Simulation summary

Ti-Ta glass (47 at.% Ta, balance Ti) by r2SCAN (remark: a learned potential made the glass) -> density ρ 10.288 g/cc, CN_avg 12.494, mean bond length 2.940 Å, formation energy 0.150 eV per atom
Bi3La8Sb3 (space group C2, No. 5) by r2SCAN+rVV10 -> density ρ 7.50 g/cc
Nb4N5 (space group I4/m, No. 87) by r2SCAN -> density ρ 7.24 g/cc, atomization energy per atom 6.75 eV per atom, DOS(EF) 0.197 per eV per atom
YGdNa2Se4 (space group R-3m, No. 166) by r2SCAN -> density ρ 4.88 g/cc, energy above the convex hull of competing phases 0 meV atom⁻¹, atomization energy per atom 4.53 eV per atom
SnCd4SSe4 (space group R3m, No. 160) by PBEsol -> density ρ 6.767 g/cc, ⟨dNN⟩ 2.798 Å, unit-cell edge length a 3.998 Å, unit-cell edge length c 48.73 Å, average Cd-site bond length (6 nearest neighbors) 2.809 Å
tantalum zirconium hafnium silicon oxide glass (Ta0.32Zr0.31Hf0.25Si0.12O2.16) by r2SCAN+rVV10 (remark: a learned potential made the glass) -> density ρ 6.644 g/cc, elastic modulus 99.065 GPa, average cation CN 5.800, mean bond length 2.023 Å, formation energy -3.356 eV per atom
LaGe2 (space group P6/mmm, No. 191), treated as non-magnetic by r2SCAN -> density ρ 6.50 g/cc, atomization energy per atom 4.60 eV per atom, DOS(EF) 0.687 per eV per atom [measured: LaGe2 (α-ThSi2 type, I41/amd): density = 7.059 g/cm³ (pycnometric)]
La2Pd4GaSn3 (space group P-4m2) by r2SCAN -> density ρ 8.52 g/cc
Ti3Sc2N6 (space group C2/m, No. 12) by r2SCAN -> density ρ 4.37 g/cc, energy above the convex hull of competing phases 50 meV atom⁻¹, atomization energy per atom 6.45 eV per atom
sodalite-type Ga3Na4Ge3O12Cl by r2SCAN -> density ρ 3.27 g/cc, energy above the convex hull of competing phases -11 meV atom⁻¹, atomization energy per atom 4.61 eV per atom
AlLaON glass (32.9 at.% Al, 9.8 at.% La, 43.5 at.% O and 13.7 at.% N) by r2SCAN+rVV10 (remark: a learned potential made the glass) -> density ρ 4.06 g/cc
trirutile Al2TeO6 by r2SCAN -> density ρ 5.32 g/cc, atomization energy per atom 5.32 eV per atom
Fe-B-Zr glass (20 at.% B and 5 at.% Zr, balance Fe) by r2SCAN (remark: a learned potential made the glass) -> density ρ 7.289 g/cc, formation energy 0.003 eV per atom
V3NbO10 (space group P-4m2, No. 115) by r2SCAN+rVV10 -> density ρ 3.76 g/cc, energy above the convex hull of competing phases 91 meV atom⁻¹, atomization energy per atom 6.08 eV per atom
BeNiCoSi (space group P4/nmm, No. 129) by r2SCAN -> density ρ 6.66 g/cc, energy above the convex hull of competing phases 2 meV atom⁻¹, atomization energy per atom 4.97 eV per atom, DOS(EF) 0.33 per eV per atom
VRb3Se4 (space group Pnma, No. 62) by r2SCAN+rVV10 -> density ρ 3.91 g/cc, energy above the convex hull of competing phases -66 meV atom⁻¹, atomization energy per atom 3.55 eV per atom
Mg5Te4S (space group I-4m2) by r2SCAN+rVV10 -> density ρ 3.57 g/cc, energy above the convex hull of competing phases 38 meV atom⁻¹, atomization energy per atom 3.34 eV per atom
BiGaO3 (space group Pcca) by r2SCAN+rVV10 -> density ρ 7.91 g/cc, energy above the convex hull of competing phases 16 meV atom⁻¹, atomization energy per atom 4.53 eV per atom
NbLaS4 (space group I4_1/a, No. 88) by r2SCAN -> density ρ 3.968 g/cc, ⟨dNN⟩ 2.406 Å, unit-cell edge length a 6.443 Å, unit-cell edge length c 14.52 Å, d_avg (S site to first-shell neighbours) 2.291 Å
baddeleyite-type NbON (space group P21/c) by r2SCAN+rVV10 -> density ρ 6.39 g/cc, energy above the convex hull of competing phases -77 meV atom⁻¹, atomization energy per atom 6.86 eV per atom
FeGeF7 (space group Imma) by r2SCAN+U+rVV10 -> density ρ 3.71 g/cc, energy above the convex hull of competing phases 1 meV atom⁻¹
Ni5CoSi4 (space group P2_1/m, No. 11) by r2SCAN -> density ρ 6.70 g/cc, energy above the convex hull of competing phases 73 meV atom⁻¹, atomization energy per atom 5.10 eV per atom, DOS(EF) 0.50 per eV per atom
Ce2CaN3 (space group C2/m, No. 12) by r2SCAN -> density ρ 6.24 g/cc, energy above the convex hull of competing phases 8 meV atom⁻¹, atomization energy per atom 5.64 eV per atom, DOS(EF) 0.75 per eV per atom
aluminum silicon titanium hafnium oxide glass (Al0.32Si0.25Ti0.23Hf0.2O1.84) by r2SCAN+rVV10 (remark: a learned potential made the glass) -> density ρ 4.389 g/cc, elastic modulus 110.632 GPa, average cation CN 4.882, mean bond length 1.871 Å, formation energy -3.244 eV per atom